Simulation summary

According to r²SCAN+U, monoclinic Na2NiMnO4 (P2/m) has a hole effective density of states (Nv) at 300 K of 5.9e+19 cm^-3, a splitting between the top valence band and the next same-spin band of 0.80 eV and an energy offset to the valence-band maximum of the other spin channel of 0.92 eV.

At the r²SCAN+U level, monoclinic Ca2CrO3(PO4) (Cm) shows a hole effective density of states (Nv) at 300 K of 1.5e+20 cm^-3, a splitting between the top valence band and the next same-spin band of 1.50 eV and an energy offset to the valence-band maximum of the other spin channel of 1.57 eV.

At the DFT-r2SCAN level, spinel CdCr2Se4 (Fd-3m) shows a hole effective density of states (Nv) at 300 K of 1.8e+20 cm^-3, a splitting between the top valence band and the next same-spin band of 0.00 eV and an energy offset to the valence-band maximum of the other spin channel of 0.11 eV.

According to DFT-r2SCAN, rhombohedral K2NaPu3O12 (R-3m) has a hole effective density of states (Nv) at 300 K of 9.8e+19 cm^-3, a splitting between the top valence band and the next same-spin band of 0.16 eV and an energy offset to the valence-band maximum of the other spin channel of 0.08 eV.